We ran r2SCAN on Sc4SeS3 (Pm-3m) and found that its unit cell volume (8 atoms) is 146.9 Å³ and its volume per atom is 18.36 Å³.
When MgSi$_2$B$_2$ (No. 164) is calculated with r2SCAN+rVV10, the cell volume is 61.10 Å³, the number of formula units Z is 1 and the volume per atom is 12.22 Å³.
We ran r2SCAN on Ni4Zn3As (Im-3m) and found that its unit cell volume (Z = 2) is 188.5 Å³.
We ran HSE06 on Cs$_2$PdSe$_2$ (No. 55) and found that its unit cell volume (10 atoms) is 330.5 Å³.
When CuSi2N3 (Cmc21) is calculated with r2SCANh, the unit-cell volume is 236.6 Å³ and the number of formula units Z is 4.
When dicalcium silicate (Ca$_2$SiO$_4$) (No. 70) is calculated with PBEsol, the volume of the unit cell (Z = 8) is 726.7 Å³.
When Mg$_3$HfZn$_4$ (No. 139) is calculated with r2SCAN, the cell volume is 276.8 Å³ and the number of atoms in the cell is 16.
When Nb4Ag3Au5 (I4mm) is calculated with PBEsol, the unit cell volume (Z = 2) is 407.5 Å³.
When Mo$_2$S$_2$SeTe (No. 6) is calculated with PBE+D3(BJ), the volume of the unit cell is 235.7 Å³ and the number of formula units Z is 2.
We ran r2SCAN+D3(BJ)-ATM on H2GaCl5 (P1) and found that its cell volume (8 atoms) is 186.8 Å³.
When CuZn (No. 166) is calculated with MACE-MPA-0 (machine-learned potential), the volume of the conventional unit cell (hexagonal axes) is 78.56 Å³ and the number of formula units Z is 3.
We ran optB88-vdW on Al$_2$SSe$_2$ (No. 9) and found that its unit-cell volume is 493.0 Å³, its number of formula units Z is 4 and its volume per atom is 24.65 Å³.
When LaSnTaO$_6$ (No. 149) is calculated with r2SCAN+rVV10, the unit cell volume (9 atoms) is 127.2 Å³.
When BeFeNi$_2$ (No. 123) is calculated with SevenNet-0 (machine-learned potential), the cell volume V is 40.92 Å³ and the number of atoms in the cell is 4.
We ran HSE06 on Lu$_2$Si$_2$Se$_7$ (No. 12) and found that its unit cell volume (22 atoms) is 607.5 Å³ and its volume per atom is 27.61 Å³.
We ran SCAN on HfPdAgAl (No. 216) and found that its volume of the conventional unit cell is 265.8 Å³ and its number of atoms in the cell is 16.